Computed values

HfO2(100) [P42/nmc] on an AlAsO4(01-12) [P3121] substrate | r²SCAN+rVV10 | shortest distance across: 1.69 Å